Simulation summary

Calculations on monoclinic ZnAgBa3 [#12] with r²SCAN yield a volume of the unit cell of 882.0 Å³ and a number of atoms in the cell of 20.
With r²SCAN, we obtain for Ir2Ga [P2/m] a cell volume V of 169.1 Å³ and a number of formula units Z of 4.
Calculations on monoclinic AuCu2KF8 [#12] with r²SCAN yield a volume of the unit cell (24 atoms) of 327.8 Å³ and a volume per atom of 13.66 Å³.
With r2SCAN+rVV10, we obtain for rock-salt MgS a conventional cell volume of 139.8 Å³, a number of formula units Z of 4 and a volume per atom of 17.47 Å³.
Calculations on Ac3SbO3F3 [R3m] with r2SCAN+rVV10 yield a volume of the conventional unit cell (hexagonal axes, 60 atoms) of 1171 Å³.
Calculations on cubic ordered PtSe0.25S0.75 [#221] with BEEF-vdW yield a cell volume (8 atoms) of 136.9 Å³.
With PBE, we obtain for CuAl2-type CrSb2 a cell volume V (12 atoms) of 246.1 Å³.
Calculations on orthorhombic GaKTe [#74] with r²SCAN yield a volume of the conventional unit cell (Z = 4) of 394.1 Å³ and a volume per atom of 32.84 Å³.
Calculations on monoclinic CoFe4GeAs3 [#8] with r²SCAN yield a unit cell volume of 275.6 Å³ and a number of atoms in the cell of 18.
With vdW-DF3-opt2, we obtain for perovskite ZnKF3 a unit cell volume (5 atoms) of 67.30 Å³.
Calculations on Li4Fe3NiO8 [R-3m] with r²SCAN (remark: doubtful) yield a volume of the conventional unit cell (hexagonal axes) of 426.2 Å³ and a number of atoms in the cell of 48.
Calculations on rhombohedral FeTlLi2F6 [#148] with r2SCAN+U yield a cell volume (hexagonal axes, Z = 3) of 404.7 Å³.
Calculations on Lu3HfN4 [Pm-3m] with r²SCAN yield a cell volume V of 101.5 Å³ and a number of atoms in the cell of 8.
Calculations on AgAlSi [P4/nmm] with PBE+D3(BJ) yield a unit cell volume of 99.99 Å³, a number of formula units Z of 2 and a volume per atom of 16.67 Å³.
With PBEsol, we obtain for trigonal Hg3Mg5S8 [#156] a unit cell volume of 377.6 Å³, a number of formula units Z of 1 and a volume per atom of 23.60 Å³.
Calculations on rhombohedral ordered In0.25Sc0.75N [#160] with SevenNet-l3i5 (machine-learned potential) yield a cell volume V (hexagonal axes, 24 atoms) of 360.3 Å³.
With r²SCAN, we obtain for trigonal AuRh2 [#164] a unit-cell volume of 45.15 Å³ and a number of atoms in the cell of 3.
With PBEsol, we obtain for BaCaZn [P4/nmm] a unit cell volume of 203.7 Å³ and a number of atoms in the cell of 6.
Calculations on H8TiAs2F6 [P-3m1] with SevenNet-l3i5+D3(BJ) (machine-learned potential) (remark: doubtful: it relaxed to a cell whose proportions differ from the given one's by over 8%) yield a volume of the unit cell of 182.7 Å³ and a number of atoms in the cell of 17.
Calculations on tetragonal CdCu2SiSe4 [#121] with r²SCAN yield a volume of the conventional unit cell (16 atoms) of 358.2 Å³.
With PW91, we obtain for rhombohedral PdCo [#166] a cell volume V (hexagonal axes) of 80.19 Å³, a number of atoms in the cell of 6 and a volume per atom of 13.36 Å³.
Calculations on monoclinic CoScNa2O4 [#10] with SCAN+rVV10 yield a unit-cell volume of 82.66 Å³ and a number of atoms in the cell of 8.
Calculations on cubic AuPdLi2 [#225] with PET-OMat-S (machine-learned potential) yield a volume of the conventional unit cell of 225.0 Å³, a number of formula units Z of 4 and a volume per atom of 14.06 Å³.
With r2SCAN+SOC, we obtain for tetragonal In2AsAl2P5 [#119] a unit-cell volume of 454.2 Å³, a number of formula units Z of 2 and a volume per atom of 22.71 Å³.